Calculated properties

CuRhGeS4 [Imma], at 300 K | r²SCAN | phonon thermal conductivity: 12 W/(m·K) | isotopically pure κ$_{ph}$: 12 W/(m·K) | polycrystalline lattice thermal conductivity (100 nm grain size): 5.2 W/(m·K) | lattice thermal diffusivity α$_L$: 5.5 mm²/s | isochoric heat capacity Cv: 2.12 MJ/(m³ K) | heat-capacity-weighted mean anharmonic linewidth relative to frequency (%): 0.96
K$_3$BS$_3$ [P2$_1$/c, #14], at T = 300 K | r2SCAN+rVV10 | phonon thermal conductivity: 0.62 W/(m·K) | isotopically pure κ$_{ph}$: 0.62 W/(m·K) | polycrystalline lattice thermal conductivity (100 nm grain size): 0.59 W/(m·K) | lattice thermal diffusivity α$_L$: 0.43 mm²/s | isochoric heat capacity Cv: 1.43 MJ/(m³ K) | heat-capacity-weighted mean anharmonic linewidth relative to frequency (%): 6.2
BeCdSn2P4 [I-4], at 600 K | r²SCAN | lattice thermal conductivity along the a axis: 8.1 W/(m·K) | κ$_L$,b: 8.1 W/(m·K) | c-axis lattice thermal conductivity: 7.5 W/(m·K)
K₄CuAgAs₂ [C2/m, monoclinic], at T = 300 K | r2SCAN+rVV10 | lattice thermal conductivity along the a axis: 1.4 W/(m·K) | κ$_L$,b: 1.4 W/(m·K) | c-axis lattice thermal conductivity: 1.5 W/(m·K)
CrGeVO6 [P42nm], at 600 K | r2SCAN+U | lattice thermal conductivity along the a axis: 5.1 W/(m·K) | κ$_L$,b: 5.1 W/(m·K) | c-axis lattice thermal conductivity: 5.3 W/(m·K)
Ba4PdP2 [I-42d], at 300 K | r2SCAN+rVV10 | phonon thermal conductivity: 1.3 W/(m·K) | isotopically pure κ$_{ph}$: 1.3 W/(m·K) | polycrystalline lattice thermal conductivity (100 nm grain size): 0.98 W/(m·K) | lattice thermal diffusivity α$_L$: 1.0 mm²/s | isochoric heat capacity Cv: 1.23 MJ/(m³ K) | heat-capacity-weighted mean anharmonic linewidth relative to frequency (%): 2.5
AgCuHgSiSe$_4$ [I-4, #82], at T = 300 K | r²SCAN | lattice thermal conductivity along the a axis: 0.67 W/(m·K) | κ$_L$,b: 0.67 W/(m·K) | c-axis lattice thermal conductivity: 0.56 W/(m·K)
YAB (YAB), at T = 300 K | r²SCAN | lattice thermal conductivity along the a axis: 10 W/(m·K) | κ$_L$,b: 10 W/(m·K) | c-axis lattice thermal conductivity: 11 W/(m·K); vs lab value: thermal conductivity = 11.591 W/(m K) (single crystal, along c)
YNbO4 [P2/c], at 600 K | r²SCAN | lattice thermal conductivity along the a axis: 3.7 W/(m·K) | κ$_L$,b: 3.0 W/(m·K) | c-axis lattice thermal conductivity: 3.9 W/(m·K)
Cu$_6$GeWS$_8$ [P6$_3$mc, #186], at T = 600 K | r²SCAN | phonon thermal conductivity: 2.7 W/(m·K) | isotopically pure κ$_{ph}$: 2.7 W/(m·K) | polycrystalline lattice thermal conductivity (100 nm grain size): 1.6 W/(m·K) | lattice thermal diffusivity α$_L$: 1.3 mm²/s | isochoric heat capacity Cv: 2.13 MJ/(m³ K) | heat-capacity-weighted mean anharmonic linewidth relative to frequency (%): 6.3
BaY$_2$Si$_3$O$_{10}$ [P2$_1$/m, #11], at T = 600 K | r²SCAN | phonon thermal conductivity: 1.9 W/(m·K) | isotopically pure κ$_{ph}$: 1.9 W/(m·K) | polycrystalline lattice thermal conductivity (100 nm grain size): 1.6 W/(m·K) | lattice thermal diffusivity α$_L$: 0.69 mm²/s | isochoric heat capacity Cv: 2.70 MJ/(m³ K) | heat-capacity-weighted mean anharmonic linewidth relative to frequency (%): 3.8
MnFeSbO6 [P42nm], at 300 K | r2SCAN+U | lattice thermal conductivity along the a axis: 23 W/(m·K) | κ$_L$,b: 23 W/(m·K) | c-axis lattice thermal conductivity: 28 W/(m·K)
ordered Sr$_{0.8}$Ca$_{0.2}$S [I4/mmm, #139], at T = 600 K | r2SCAN+rVV10 | phonon thermal conductivity: 4.2 W/(m·K) | isotopically pure κ$_{ph}$: 4.2 W/(m·K) | polycrystalline lattice thermal conductivity (100 nm grain size): 2.8 W/(m·K) | lattice thermal diffusivity α$_L$: 2.7 mm²/s | isochoric heat capacity Cv: 1.54 MJ/(m³ K) | heat-capacity-weighted mean anharmonic linewidth relative to frequency (%): 3.8
Ca$_2$MgF$_6$ [P4$_2$/mnm, #136], at T = 600 K | r²SCAN | lattice thermal conductivity along the a axis: 2.7 W/(m·K) | κ$_L$,b: 2.7 W/(m·K) | c-axis lattice thermal conductivity: 3.0 W/(m·K)
HgIn$_4$As$_4$Se [R3m, #160], at T = 300 K | r2SCAN+rVV10 | phonon thermal conductivity: 2.9 W/(m·K) | isotopically pure κ$_{ph}$: 2.9 W/(m·K) | polycrystalline lattice thermal conductivity (100 nm grain size): 2.2 W/(m·K) | lattice thermal diffusivity α$_L$: 2.1 mm²/s | isochoric heat capacity Cv: 1.40 MJ/(m³ K) | heat-capacity-weighted mean anharmonic linewidth relative to frequency (%): 2.5
SrBiO$_3$ [R3, #146], at T = 300 K | r²SCAN | phonon thermal conductivity: 2.4 W/(m·K) | isotopically pure κ$_{ph}$: 2.4 W/(m·K) | polycrystalline lattice thermal conductivity (100 nm grain size): 1.8 W/(m·K) | lattice thermal diffusivity α$_L$: 1.1 mm²/s | isochoric heat capacity Cv: 2.15 MJ/(m³ K) | heat-capacity-weighted mean anharmonic linewidth relative to frequency (%): 4.9
SrGaAlTe$_4$ [P4/nbm, #125], at T = 600 K | r2SCAN+rVV10 | phonon thermal conductivity: 0.93 W/(m·K) | isotopically pure κ$_{ph}$: 0.93 W/(m·K) | polycrystalline lattice thermal conductivity (100 nm grain size): 0.73 W/(m·K) | lattice thermal diffusivity α$_L$: 0.74 mm²/s | isochoric heat capacity Cv: 1.25 MJ/(m³ K) | heat-capacity-weighted mean anharmonic linewidth relative to frequency (%): 3.3
MgGeTeO$_6$ [P-31c, #163], at T = 300 K | r²SCAN | lattice thermal conductivity along the a axis: 15 W/(m·K) | κ$_L$,b: 15 W/(m·K) | c-axis lattice thermal conductivity: 6.3 W/(m·K)
ScWO4 [Cmmm], at 300 K | r2SCAN+U | lattice thermal conductivity along the a axis: 16 W/(m·K) | κ$_L$,b: 14 W/(m·K) | c-axis lattice thermal conductivity: 32 W/(m·K)
low-temperature germanium disulfide [Fdd2, #43], at T = 600 K | r2SCAN+rVV10 | lattice thermal conductivity along the a axis: 0.71 W/(m·K) | κ$_L$,b: 0.63 W/(m·K) | c-axis lattice thermal conductivity: 0.30 W/(m·K)
nickel metavanadate (NiV$_2$O$_6$) [C2/m, #12], at T = 600 K | r2SCAN+U | phonon thermal conductivity: 3.1 W/(m·K) | isotopically pure κ$_{ph}$: 3.1 W/(m·K) | polycrystalline lattice thermal conductivity (100 nm grain size): 2.8 W/(m·K) | lattice thermal diffusivity α$_L$: 0.92 mm²/s | isochoric heat capacity Cv: 3.39 MJ/(m³ K) | heat-capacity-weighted mean anharmonic linewidth relative to frequency (%): 7.2
nickel selenite (NiSeO$_3$) [Pnma, #62], at T = 300 K | r2SCAN+U | phonon thermal conductivity: 6.9 W/(m·K) | isotopically pure κ$_{ph}$: 7.1 W/(m·K) | polycrystalline lattice thermal conductivity (100 nm grain size): 5.1 W/(m·K) | lattice thermal diffusivity α$_L$: 2.4 mm²/s | isochoric heat capacity Cv: 2.88 MJ/(m³ K) | heat-capacity-weighted mean anharmonic linewidth relative to frequency (%): 1.8
cadmium sulfide (CdS) [Pmmn, #59], at T = 300 K | r2SCAN+rVV10 | phonon thermal conductivity: 2.2 W/(m·K) | isotopically pure κ$_{ph}$: 2.2 W/(m·K) | polycrystalline lattice thermal conductivity (100 nm grain size): 1.6 W/(m·K) | lattice thermal diffusivity α$_L$: 1.5 mm²/s | isochoric heat capacity Cv: 1.42 MJ/(m³ K) | heat-capacity-weighted mean anharmonic linewidth relative to frequency (%): 2.7; vs lab value: CdS (P63mc): thermal conductivity = 20 W/(m K) (300 K, approximate)
tychite (Na$_6$Mg$_2$(CO$_3$)$_4$(SO$_4$)), at T = 300 K | r²SCAN | phonon thermal conductivity: 1.5 W/(m·K) | isotopically pure κ$_{ph}$: 1.5 W/(m·K) | polycrystalline lattice thermal conductivity (100 nm grain size): 1.3 W/(m·K) | lattice thermal diffusivity α$_L$: 0.61 mm²/s | isochoric heat capacity Cv: 2.41 MJ/(m³ K)